Computed values

Crystal & Space group & Functional & Unit-cell volume (Z = 1) [Å³] \\
\hline
Y$_4$C$_2$SbAs & P-6m2 & MS-PBEl & 171.0 \\